Computed values

formula  space group  functional  ρ(300 K) with SOC for 8 nm × 8 nm wire [μΩ-cm]
La4Te3  Cmmm  PBEsol  77.6